First-principles data

Within DFT-r2SCAN, TaMo2Si3C6 (space group P3m1) is found to have a volume of the unit cell of 141.3 Å³, a number of atoms in the cell of 12 and a volume per atom of 11.77 Å³.
Ag4Sb3Se8 (space group R-3m) was studied in r²SCAN+rVV10, where its volume of the unit cell (hexagonal axes) equals 1128 Å³, its number of formula units Z equals 3 and its volume per atom equals 25.07 Å³.